Computed values

Formula; Symmetry; Functional; Result
MgTi2Zn; P4mm; vdW-DF2; "cell volume 72.46 Å³; number of formula units Z 1; volume per atom 18.11 Å³"
Rb2SrSnIBr5; Pmmm; DFT-PBEsol; "unit cell volume (Z = 1) 412.7 Å³; volume per atom 41.27 Å³"
defect chalcopyrite ZnGa2Se4; I-4; DFT-PBE; "unit-cell volume 350.6 Å³; number of formula units Z 2"
Al3BP4; R3m; GFN1-xTB (tight binding); "volume of the conventional unit cell (hexagonal axes, 24 atoms) 459.9 Å³; volume per atom 19.16 Å³"
Nb2ZrSiO8; Pmm2; DFT-PBEsol; unit cell volume (Z = 1) 123.5 Å³
TiHf2TaSi4; Pmmm; DFT-PBEsol; "volume of the unit cell 127.0 Å³; number of formula units Z 1; volume per atom 15.87 Å³"
TaWMo; Fmm2; MACE-MPA-0 (machine-learned potential); unit cell volume (12 atoms) 199.8 Å³
bunsenite (NiO); -; r2SCAN+U, at 300 K with vibrations; "unit cell volume 74.16 Å³; number of formula units Z 4"
Tb2Co2In; Cmmm; DFT (r2SCAN); cell volume (Z = 2) 210.3 Å³
IrRh7; Fm-3m; DFT (r2SCAN); cell volume (32 atoms) 440.9 Å³
BaBi2O6; P-31m; DFT-PBEsol; volume of the conventional unit cell (9 atoms) 155.8 Å³
ScMgGe; P63/mmc; PET-OMAD-S (machine-learned potential); "cell volume V (6 atoms) 111.2 Å³; volume per atom 18.53 Å³"
CuNbS3; Cmcm; DFT (r2SCAN); "cell volume V (20 atoms) 331.4 Å³; volume per atom 16.57 Å³"
half-Heusler MgPtSb; F-43m; LAK; "volume of the unit cell (12 atoms) 255.3 Å³; volume per atom 21.27 Å³"
BeMnSiTe4; I-4; r2SCAN+rVV10; "conventional cell volume (Z = 2) 405.6 Å³; volume per atom 28.97 Å³"
beta-Sn; I4_1/amd; DFT-PBEsol; "volume of the conventional unit cell 107.5 Å³; number of atoms in the cell 4"